Calculated properties

With LDA, we obtain for CuCsC2 (P4/mmm) a theoretical E_g^dir of 1.635 eV.
With optB86b-vdW, we obtain for ZrCaGeO5 (C2/c) (+1.6% biaxial strain in the (001) plane, other dimensions held) a theoretical E_g^dir of 3.802 eV.
Calculations on 1T-PtS2 (P-3m1) (+2% biaxial strain in the (10-10) plane) with GLLB-SC yield a theoretical E_g^dir of 1.279 eV.
With r2SCAN, we obtain for SrPb3Zr2S4Te4 (Amm2) a theoretical E_g^dir of 0.749 eV.
Calculations on Hg3AsCl3 (Pm) with HSE06 yield a theoretical E_g^dir of 1.180 eV and a hole effective mass (harmonic mean over directions) of 0.191 m0.
With DD-r2SCANH+SOC, we obtain for LiSn2Cl5 (P1) a theoretical E_g^dir of 4.276 eV.
Calculations on Ba2GeTe3 (P-3m1) with HSE06 yield a theoretical E_g^dir of 1.950 eV, an arithmetic mean of the Voigt and Reuss shear moduli of 20.41 GPa, a VRH Young's modulus of 51.51 GPa, an elastic modulus C11 of 61.97 GPa, an elastic modulus C12 of 19.03 GPa and an elastic modulus C13 of 27.26 GPa.
With LDA, we obtain for Ba3STe2 (P-3m1) a theoretical E_g^dir of 1.622 eV.
With HSE06, we obtain for NiPtHf2Si2(11-20) (R3m) (8.3 Å film) a theoretical E_g^dir of 0.433 eV.
Calculations on HgCd3S2Te2 (P3m1) with HSE12s yield a theoretical E_g^dir of 0.575 eV.
With AM05, we obtain for orthorhombic InLaO3 (Pnma) (-2.25% uniaxial strain along [100]) a theoretical E_g^dir of 2.917 eV.
With PBEsol+SOC, we obtain for SrPtSe6 (P-1) a theoretical E_g^dir of 0.570 eV.
Calculations on Mg2PdO4 (Cmmm) with HSE06 yield a theoretical E_g^dir of 3.514 eV and a hole effective mass (harmonic mean over directions) of 2.002 m0.
Calculations on HgNO2 (P21/c) (at 6 GPa) with r2SCAN+D4 yield a theoretical E_g^dir of 1.676 eV.
Calculations on SiGe (P4122) with GAM yield a theoretical E_g^dir of 0.672 eV.
With r2SCAN, we obtain for PdKCsH2(110) (I4mm) (12.0 Å film) a theoretical E_g^dir of 1.689 eV.
With HSE06, we obtain for SnAg2MgSe3Te (Cm) a theoretical E_g^dir of 0.893 eV and a hole effective mass (harmonic mean over directions) of 0.317 m0.
When Zn2SiO4 (willemite, R-3) is measured, the band gap is 5.4 eV. Calculations on Zn2SiO4 (I-42d) with CAM-B3LYP+SOC yield a theoretical E_g^dir of 8.046 eV.
With HISS+SOC, we obtain for Zn2Cd2S3Se (Pm) (on the lattice of Mg2Zn2S3Se) a theoretical E_g^dir of 2.995 eV.
With B3LYP, we obtain for InSrO6I (P312) (on the lattice of RaInO6I) a theoretical E_g^dir of 3.831 eV.
Calculations on a 2D sheet of ordered PbSe0.5Te0.5 with LDA yield a theoretical E_g^dir of 0.894 eV.
With GW (G₀W₀@PBEsol), we obtain for Pb5Mg2S5Se2 (Cm) (-2% uniaxial strain along [010]) a theoretical E_g^dir of 1.072 eV.
With HSE06, we obtain for MgCdHgSe3 (Cm) a theoretical E_g^dir of 1.539 eV.
With r2SCAN0, we obtain for Al3NPAs (Imm2) (+1% uniaxial strain along [010]) a theoretical E_g^dir of 2.170 eV.
Calculations on Sc2S2Te (Immm) (+3% biaxial strain in the (100) plane) with HSE06 yield a theoretical E_g^dir of 2.149 eV.
With r2SCAN, we obtain for RbCs2AsF6 (Fm-3m) (-0.8% uniaxial strain along [110]) a theoretical E_g^dir of 4.976 eV.
With HSE06, we obtain for Al2InAs3 (Pmn21) a theoretical E_g^dir of 1.684 eV.
Calculations on CdPb3Se4 (P4/mmm) (+2% biaxial strain in the (100) plane, other dimensions held) with HSE06 yield a theoretical E_g^dir of 0.948 eV.
With DD-r2SCANH, we obtain for C17H13F3O5S (P-1) (at 1 GPa) a theoretical E_g^dir of 3.619 eV.
In experiments on unstrained SnO2 (rutile, P42/mnm), the band gap is 3.6 eV (single crystal). Calculations on rutile SnO2 (+3.6% biaxial strain in the (110) plane, other dimensions held) with HSE06 yield a theoretical E_g^dir of 1.907 eV.
Calculations on Pb2HgBr4 (C2/m) with r2SCAN+rVV10 yield a theoretical E_g^dir of 1.511 eV.
With LDA, we obtain for GaAl2BN4 (I-4) (-3% biaxial strain in the (001) plane) a theoretical E_g^dir of 3.221 eV.